Mg3HfTi2N6 [C2/m, no. 12] by r2SCAN meta-GGA => calculated min. direct gap (incl. SOC) 1.65 eV
tetragonal AlGaAs2(100) [zincblende (110)] covered by CrB-type NiB(010) by r2SCAN+rVV10 (remark: this method failed a lab check: work of separation) => work per unit area to separate the interface into two free surfaces 1.33 J/m²